Computed values

Ba₃P₂O₈ in No. 166, at 600 K / r2SCAN / lattice contribution to the thermal conductivity along a within one grain of size 100 nm 0.91 W/m-K / lattice thermal conductivity along the b axis within a single 100 nm grain 0.91 W/m-K / κ_L ∥ c (within one 100 nm grain) 1.1 W/m-K
YSiTe3 in P-31m / r2SCAN + SOC (remark: The undoped crystal's own electrons and holes change the coefficient by 10 μV/K or more up to 10¹⁸ per cm³ at 900 K, and the second set's often at heavier doping and lower temperature too. Those values hang on the gap, and on giving electrons and holes the same relaxation time. r2SCAN usually makes a gap too narrow. HSE06 gives these bands a gap of 1.21 eV) / intrinsic Seebeck coefficient along the a axis at 600 K -276 μV K⁻¹ / intrinsic Seebeck coefficient along the a axis at 900 K -240 μV K⁻¹ / intrinsic Seebeck coefficient along the c axis at 600 K 676 μV K⁻¹ / intrinsic Seebeck coefficient along the c axis at 900 K 564 μV K⁻¹
Cu₁₄PdSi in No. 38 / r2SCAN / mean Bader effective charge Q_B of Pd -0.48 e / mean Bader effective charge Q_B of Cu 0.02 e / mean Bader effective charge Q_B of Si 0.21 e
IrNiO₄ in No. 113 / r2SCAN+U / B_0 194 GPa
Sr2ZnN2 in I4/mmm, O on N's site, in the growth that favours it most / r2SCAN with HSE06 band edges (remark: further charges may be stable) / defect formation energy with E_F halfway between the VBM and CBM 0.61 eV
Ba2CuTeO6 in I4/mmm / r2SCAN+U / barium electric field gradient (V_zz) 0.47 ×10²¹ V/m² / η of the EFG at Ba 0.00 / Ba quadrupolar coupling constant C_Q (absolute value) 2.67 MHz / max. NQR freq. (Ba) 1.33 MHz / copper electric field gradient (V_zz) -19.7 ×10²¹ V/m² / η of the EFG at Cu 0.01
CaLaSi4 in I-4m2 / r2SCAN / Ca-3d N(E_F) per eV per Ca atom 0.19 / La-5d N(E_F) per eV per La atom 0.39 / La-4f N(E_F) per eV per La atom 0.13 / Si-3p N(E_F) per eV per Si atom 0.18
Y₂Te₃ in No. 166 / r2SCAN+rVV10 / energy offset between the first and second valence bands 0.08 eV
Nb6WAl in Amm2 / r2SCAN / Im ε_inter at ħω = 3 eV 17 / Im ε_inter at ħω = 5 eV 14
Li₂CaC₂O₆ in No. 148 / r2SCAN+rVV10 / energy offset between the first and second valence bands 0.08 eV
AlTi₃C₂ in No. 194, dilute limit of Si doping / r2SCAN (remark: it replaces Al) / solution energy referenced to the solute chemical potential at saturation 0.03 eV / misfit volume ΔV -3.4 Å³ per solute atom
Zr6CoSb2 in P-62m / r2SCAN / cobalt electric field gradient (V_zz) 8.77 ×10²¹ V/m² / η of the EFG at Co 0.00 / Co quadrupolar coupling constant C_Q (absolute value) 89.1 MHz / max. NQR freq. (Co) 19.1 MHz / antimony electric field gradient (V_zz) 0.57 ×10²¹ V/m² / η of the EFG at Sb 0.00
Co₂LaC₂ in No. 139 / r2SCAN / occupation n_5d per La atom 2.0 / occupation n_4f per La atom 0.2 / band center ε_4f − E_F of occupied La states -2.10 eV / occupation n_3d per Co atom 7.7 / band center ε_3d − E_F of occupied Co states -2.98 eV / occupation n_2p per C atom 3.3
C7H7MgNO6 in C2/c, electrons / r2SCAN + SOC / Seebeck coefficient at 300 K and a carrier concentration of 1e+18 cm⁻³ -681 μV K⁻¹ / Seebeck coefficient at 300 K and a carrier concentration of 1e+19 cm⁻³ -483 μV K⁻¹ / Seebeck coefficient at 300 K and a carrier concentration of 1e+20 cm⁻³ -288 μV K⁻¹ / Seebeck coefficient at 300 K and a carrier concentration of 1e+21 cm⁻³ -121 μV K⁻¹
ordered Hf₀.₅Ti₀.₅Zn₃ in No. 187 / r2SCAN / unscreened Drude plasma energy 4.01 eV / lowest bare plasma energy over all polarisations 3.84 eV / lowest bulk plasmon energy 15.00 eV / −Re(ε)/Im(ε) at a wavelength of 633 nm 0.05 / solar energy absorption of an opaque layer 44 % / visible transmittance T_vis at a film thickness of 10 nm 27 %
L21 InAu₂Ho / r2SCAN / Ho-5d N(E_F) per eV per Ho atom 0.66 / Au-5d N(E_F) per eV per Au atom 0.085 / In-5s N(E_F) per eV per In atom 0.036 / In-5p N(E_F) per eV per In atom 0.45